DFT results

Crystal	Symmetry	Functional	Remark	Result
L21 AuAgZn2	-	PET-OMAD-S (machine-learned potential)	-	volume of the conventional unit cell (16 atoms) 242.5 Å³
MgZn2O3	I-4m2, no. 119	WC	-	unit-cell volume 143.0 Å³; number of formula units Z 2; volume per atom 11.91 Å³
Ta3NbCo4Ge4	P-43m, no. 215	OFR2	-	volume of the conventional unit cell 179.9 Å³; number of formula units Z 1
VPt3	P6_3/mmc, no. 194	DFT-HSE06	-	cell volume (8 atoms) 117.5 Å³
NdNi4In	F-43m, no. 216	SevenNet-0 (machine-learned potential)	-	conventional cell volume (Z = 4) 364.0 Å³
GaBr2I	P-1	DFT (LDA)	-	unit cell volume 254.4 Å³; number of atoms in the cell 8; volume per atom 31.80 Å³
NiRuTaO6	Pmmm, no. 47	r2SCAN+U	-	volume of the conventional unit cell 392.4 Å³; number of atoms in the cell 36
ordered AlSe0.5S0.5	P-6m2, no. 187	PBE+D3(BJ)	doubtful	conventional cell volume (8 atoms) 183.6 Å³
HfTi2SnC4	P3m1	DFT-r2SCAN	-	unit cell volume 114.8 Å³; number of atoms in the cell 8
K8Cu3O8	P-1, no. 2	DFT-r2SCAN	-	cell volume (Z = 1) 313.1 Å³
Hf2SnSe6	C2/m, no. 12	optB88-vdW	-	cell volume 479.1 Å³; number of atoms in the cell 18
HfOsP	P-62m, no. 189	DFT-r2SCAN	-	unit cell volume (9 atoms) 135.3 Å³
Zr5Zn4	P6_3/mcm, no. 193	DFT-r2SCAN	-	cell volume 344.5 Å³; number of formula units Z 2
Zr4Cu3AuAlGa3	R3m	MACE-MPA-0 (machine-learned potential)	-	cell volume (hexagonal axes, 36 atoms) 681.4 Å³; volume per atom 18.93 Å³
tetragonal SiS2	I-42d, no. 122	PW91	-	cell volume (12 atoms) 276.5 Å³
Na2O2	P-62m, no. 189	DFT-HSE06	-	unit cell volume (Z = 3) 148.2 Å³; volume per atom 12.35 Å³
LuNi3Cu2	P6/mmm, no. 191	HISS+SOC	-	unit cell volume (Z = 1) 80.97 Å³
KPt2B2	I4/mmm, no. 139	DFT-PBEsol	-	cell volume V (Z = 2) 173.8 Å³
Sc(NH3)2Br3	P-1, no. 2	r2SCAN+rVV10	-	cell volume V (48 atoms) 721.0 Å³; volume per atom 15.02 Å³
V2Nb2Ge3	R-3m	DFT-PBEsol	-	unit cell volume (hexagonal axes) 338.5 Å³; number of formula units Z 3
In3NP2	C222	DFT-PBEsol	-	unit-cell volume (24 atoms) 519.7 Å³
MgSe	P6_3mc, no. 186	PET-MAD-S 1.6 (machine-learned potential)	-	cell volume 527.8 Å³; number of atoms in the cell 20
MgCN2	I-4m2, no. 119	DFT-r2SCAN	-	volume of the unit cell 111.4 Å³; number of formula units Z 2; volume per atom 13.92 Å³
TlAlF6	R-3	SevenNet-0 (machine-learned potential)	-	unit cell volume (hexagonal axes, 24 atoms) 329.2 Å³; volume per atom 13.72 Å³
CaPd3Ge	Imma, no. 74	PET-OMat-S (machine-learned potential)	-	unit cell volume (20 atoms) 376.9 Å³; volume per atom 18.85 Å³
Ta3Mo2Rh	Cmmm, no. 65	DFT-PBEsol	-	unit cell volume (Z = 2) 192.7 Å³; volume per atom 16.05 Å³
Mg2NbRh4In	P4/mmm, no. 123	rVV10	-	unit cell volume 129.3 Å³; number of formula units Z 1
Cs2LiScI6	P-3m1, no. 164	r2SCAN+rVV10	-	cell volume V 396.9 Å³; number of formula units Z 1
Sr4Ti3O10	I4/mmm, no. 139	DFT-r2SCAN	-	cell volume 429.1 Å³; number of atoms in the cell 34
AgIn	Pm-3m, no. 221	r2SCAN+rVV10	-	unit cell volume 40.48 Å³; number of atoms in the cell 2; volume per atom 20.24 Å³
NaTlHfF6	P4/nmm, no. 129	DFT-r2SCAN	-	cell volume 319.7 Å³; number of atoms in the cell 18; volume per atom 17.76 Å³
Li4Au3F12	Im-3, no. 204	DFT-r2SCAN	-	volume of the unit cell (38 atoms) 454.5 Å³